crystal  symmetry  method  result
TiCo₂Al₂ intermetallic  I4/mmm, tetragonal  HSE06 hybrid DFT  conventional cell volume 139.5 Å³; number of atoms in the cell 10
Cs₂SiAsP  Ima2, orthorhombic  r2SCAN meta-GGA  conventional cell volume (20 atoms) 697.5 Å³; volume per atom 34.88 Å³
copper tin zinc oxide CuSnZnO₃  P4mm, tetragonal  rev-vdW-DF2  conventional cell volume (12 atoms) 181.1 Å³
corundum-type Mg₄Ta₂O₉  -  SevenNet-0 (machine-learned potential)  conventional cell volume 334.1 Å³; number of formula units Z 2